Calculated properties

SrIn2O4 in Pnma, on the r2SCAN structure | DD-r2SCANH with spin-orbit coupling | calculated band gap: 4.49 eV; vs lab value: band gap 3.6 eV (tunnel structure)
KPdPaTe3 in Cmcm | r2SCAN+rVV10 | calculated band gap: 0.45 eV
SrCd2YTe4 in P2/m | hybrid DFT (HSE06) | calculated band gap: 0.00 eV
V2O4(OH) in C2/m | hybrid DFT (HSE06) | calculated band gap: 1.71 eV
VSb3(PO4)6 in P1 | hybrid DFT (HSE06) | calculated band gap: 2.69 eV
chalcopyrite AgInS2 in I-42d | DFT-PBEsol | calculated band gap: 0.26 eV; vs lab value: band gap 1.9 eV (chalcopyrite, 298 K, low-temperature form)
PdPt2 in I4/mmm | DFT (r2SCAN) | calculated band gap: 0.00 eV
Ca2FeAl2Si4BO16 in P-1 | hybrid DFT (HSE06) | calculated band gap: 2.54 eV
Sc2Pt3Si5 in Ibam | DFT (r2SCAN) | calculated band gap: 0.00 eV
Sr2CaTe3 in P-3m1 | DD-RSH-CAM | calculated band gap: 2.70 eV
CaNi2P2 in I4/mmm | hybrid DFT (HSE06) | calculated band gap: 0.00 eV
NiRuAl3 in Cmcm | HSE12s+SOC | calculated band gap: 0.00 eV
Sc2Ni2Si in Immm | DFT-PBEsol | calculated band gap: 0.00 eV
ScPd6Ge2 in P-62m, at the lattice parameters of ScPd6Sn2 | hybrid DFT (HSE06) | calculated band gap: 0.00 eV
AgIO4 in I4_1/a | hybrid DFT (HSE06) | calculated band gap: 1.66 eV; vs lab value: band gap 1.69 eV (direct)
As2TeSe2 in R3m | hybrid DFT (HSE06) | calculated band gap: 0.86 eV; vs lab value: As2TeSe2 (amorphous): optical gap 1.0 eV (298 K, photon energy where absorption coefficient is about 8 cm-1, optical transmission)